Q: What does HSE06+D3 give for NaInO2 (R-3m)?
A: The cell volume (hexagonal axes, 12 atoms) is 142.8 Å³ and the volume per atom is 11.90 Å³.

Task: estimate the GGA-PBEsol result for tetragonal RhVHf2 (I41/amd).
Answer: cell volume 544.2 Å³ and number of formula units Z 8

Task: estimate the r2SCAN+rVV10 result for trigonal AcLaBr2 (P-3m1).
Answer: cell volume (Z = 1) 120.3 Å³

Q: What does r2SCAN meta-GGA give for CeRu4P12 (Im-3)?
A: The cell volume (34 atoms) is 523.7 Å³.